Simulation summary

Cs2AgIrCl6 in Fm-3m by optB88-vdW -> harmonic mean of the directional hole effective masses 2.699 m_e
CsPdCl3 in Ibam by r2SCAN+rVV10 -> energy spacing of the two uppermost valence bands 0.00 eV
ZrAu4In in Cmmm by DFT (r2SCAN) -> V_zz(Zr) -8.05 ×10²¹ V/m², EFG asymmetry (Zr) 0.08, magnitude of e²qQ/h at the Zr site 34.2 MHz, highest zero-field quadrupole resonance frequency of the Zr nuclei 10.3 MHz, V_zz(In) 2.26 ×10²¹ V/m², EFG asymmetry (In) 0.90
MnSnS4 in P2/m, atomically thin sheet, 1 monolayer by DFT (LDA) -> cleaving energy 0.32 J/m2
MgCo3Al2 in P4/mmm by DFT (r2SCAN) (remark: metallic, and in good metals electrons carry most of the heat) -> Wiedemann–Franz estimate of κ_e at T = 300 K 200 W/mK, Pugh ratio (K/G) 1.10, speed of longitudinal sound waves 6.70 km/s, shear-wave speed c_s 4.29 km/s, mean sound velocity v_m 4.71 km/s, θ_D 613 K, amorphous limit of the lattice thermal conductivity 1.6 W/mK
Cd2SnAs4(101) in Pnma, outermost layer Cd2As, subsurface As, from the bulk band edges by hybrid DFT (HSE06) -> surface ionization potential (IP) 4.66 eV
Ba2InGaO5(110) in Imma, outermost layer half a layer of InO, subsurface Ba by DFT (r2SCAN) -> surface formation energy 1.27 J/m2
LuLi2Ag3 in P-3m1 by AM05 -> calculated band gap 0.00 eV
Mg2Ge2As3P in C2 by DFT (r2SCAN) -> refractive index n_b (E ∥ b) 3.046, refractive index n for polarisation along θ = 25° from z, φ = 180° from x 3.052, refractive index n for polarisation along θ = 65° from z, φ = 0° from x 3.181
Mn4FePt3 in Pmmm by PBEsol+DMFT -> largest screened d-shell local moment in the paramagnetic phase 3.787 μB, largest unscreened (instantaneous) d-shell local moment 3.910 μB
DyCo2Ge2 in I4/mmm by DFT-PBEsol (remark: 4f moments left out) -> magnetic moment per atom 0.00 μB per atom
CaMgSe2 in R-3m, Ca vacancy by r2SCAN with HSE06 band edges -> zero-phonon line for electron capture in charge state -1 2.81 eV
LiMgHgBi in F-43m by hybrid DFT (HSE06) (remark: doubtful: the gap is so narrow that the bands may be crossed or inverted) -> calculated band gap 0.14 eV
C16H16BrF3O2 in P21 by r2SCAN+rVV10 -> number of 4p electrons per bromine atom in filled states 5.0, centroid of the occupied Br 4p PDOS (E_VBM = 0) -2.38 eV, number of 2p electrons per fluorine atom in filled states 5.2, centroid of the occupied F 2p PDOS (E_VBM = 0) -6.33 eV
Ruddlesden-Popper Ba2ZrO4(001), outermost layer O, subsurface Ba by DFT (r2SCAN) -> surface formation energy 0.60 J/m2
ditellurium pentoxide (Te2O5) in P21 by DFT (r2SCAN) -> calculated band gap 2.41 eV
Ca3Ir2Zn in R-3c by DFT (r2SCAN) -> CIELAB lightness L* 74, redness (a*) 0.00, CIELAB yellow-blue coordinate b* 4, chroma (C*_ab) 4
CaSc3Ag4 in P4/mmm by DFT (r2SCAN) -> V_zz(Ca) -0.17 ×10²¹ V/m², EFG asymmetry (Ca) 0.00, magnitude of e²qQ/h at the Ca site 0.172 MHz, highest zero-field quadrupole resonance frequency of the Ca nuclei 0.037 MHz, V_zz(Ag) 3.38 ×10²¹ V/m², EFG asymmetry (Ag) 0.62
C15H13Br2MnN3 in P-1 by r2SCAN+rVV10 -> dE_g/dP -70.7 meV/GPa, calculated volume deformation potential of the band gap a_V 0.92 eV, calculated a_V (lowest direct gap) 0.89 eV, logarithmic volume derivative of the magnetic moment 0.01, B 13.0 GPa
Fr2InGaI6 in Fm-3m by r2SCAN+rVV10 -> energy spacing of the two uppermost valence bands 0.94 eV
Pd2Au6Bi in C2/m by DFT (r2SCAN) -> CIELAB lightness L* 81, redness (a*) 1, CIELAB yellow-blue coordinate b* 4, chroma (C*_ab) 4
Th2N2S in P-3m1 by r2SCAN shifted to the HSE06 gap -> refractive index n (λ → ∞) 2.59, high-frequency dielectric constant 6.72, n(589 nm) 2.72, long-wavelength birefringence 0.013, Δn at 589 nm 0.017, photon energy at which the direct absorption coefficient reaches 1 μm⁻¹ 3.49 eV
beta-Zn2P2O7 in C2/m, O vacancy, site 8j at 0.22 0.15 0.22 by hybrid DFT (HSE06) (remark: further charges may be stable) -> (+2/0) defect level above the top of the valence band 3.06 eV, (+2/0) defect level below the bottom of the conduction band 2.87 eV
Sr3In2As4 in C2/m by r2SCAN+rVV10 -> energy spacing of the two uppermost valence bands 0.24 eV